Calculated properties

Compound  Space group  Method  Result
hexagonal Hf6WGa2  #189  PET-OMat-S (machine-learned potential)  cell volume V 183.8 Å³; number of atoms in the cell 9
rhombohedral AgCu4NiSn2  #160  PBEsol  cell volume V (hexagonal axes, Z = 3) 345.2 Å³
rhombohedral CdGaBiSe  #160  PBEsol  cell volume V (hexagonal axes) 358.9 Å³; number of formula units Z 3
Sr2HfZrO6  P4/mmm  PBE  cell volume V 144.1 Å³; number of formula units Z 1
HoLa2O4Cl  P4/mmm  r2SCAN  cell volume V 145.2 Å³; number of formula units Z 1
CsTa18Nb4S4  P4/mmm  r2SCAN  cell volume V (27 atoms) 527.9 Å³; volume per atom 19.55 Å³
tetragonal HfSnO4  #119  PBEsol  cell volume V 166.4 Å³; number of atoms in the cell 12
cubic Y15ScAu16  #225  PBEsol  cell volume V 2836 Å³; number of formula units Z 4
orthorhombic BaSr2O3  #71  MS1  cell volume V (12 atoms) 238.2 Å³
trigonal Ba6NiCu  #163  r2SCAN+rVV10  cell volume V (16 atoms) 777.8 Å³
rhombohedral InPbTe2  #166  PBE  cell volume V (hexagonal axes) 398.2 Å³; number of formula units Z 3
hexagonal Mg6AuGa2  #174  r2SCAN  cell volume V 175.1 Å³; number of atoms in the cell 9; volume per atom 19.46 Å³
tetragonal CrIr2Ni9  #123  PBEsol  cell volume V (Z = 1) 133.5 Å³
hexagonal ZrCu2Sb  #194  r2SCAN+rVV10  cell volume V (Z = 2) 135.5 Å³
tetragonal In2PAs  #122  GFN1-xTB (tight binding)  cell volume V 435.9 Å³; number of formula units Z 4; volume per atom 27.24 Å³
orthorhombic BaMgCdPAs  #36  MS0  cell volume V (Z = 4) 506.1 Å³; volume per atom 25.30 Å³
tetragonal YLu5Ru4Ni2  #139  PBEsol  cell volume V (Z = 2) 425.8 Å³; volume per atom 17.74 Å³
trigonal GaAlSb2  #156  PBEsol  cell volume V 115.1 Å³; number of formula units Z 1
tetragonal Ag2Pt5Cu  #139  r2SCAN  cell volume V 244.5 Å³; number of formula units Z 2
PbHgSSe  P3m1  MACE-MPA-0 (machine-learned potential)  cell volume V (4 atoms) 133.0 Å³
modderite (cobalt monoarsenide)  -  PBE  cell volume V 107.8 Å³; number of atoms in the cell 8
tetragonal Hf5Zn2Al  #139  r2SCAN  cell volume V 303.9 Å³; number of formula units Z 2; volume per atom 18.99 Å³
tetragonal Hf3Ag4  #139  r2SCAN  cell volume V 264.9 Å³; number of formula units Z 2
tetragonal Hf3Pd  #123  r2SCAN  cell volume V 79.72 Å³; number of formula units Z 1
Sc4MgCu3  Pmmm  r2SCAN  cell volume V 146.4 Å³; number of atoms in the cell 8; volume per atom 18.30 Å³
tetragonal Cd12Ge17B8O58  #81  r2SCAN0  cell volume V (Z = 1) 1035 Å³; volume per atom 10.89 Å³
cubic SiN2  #205  r2SCAN  cell volume V (Z = 4) 87.48 Å³
monoclinic ZrNb2O7  #15  r2SCAN  cell volume V (40 atoms) 495.6 Å³
monoclinic Zn6S5Te  #5  PET-OMat-S+D3(BJ) (machine-learned potential)  cell volume V (Z = 2) 498.0 Å³
rock-salt ZnO  Fm-3m  revTPSS  cell volume V (Z = 4) 78.17 Å³
orthorhombic In2GaAlAs4  #42  vdW-DF  cell volume V (64 atoms) 1804 Å³
TiNi3-type ThPd3  #194  PBEsol  cell volume V 287.4 Å³; number of atoms in the cell 16; volume per atom 17.96 Å³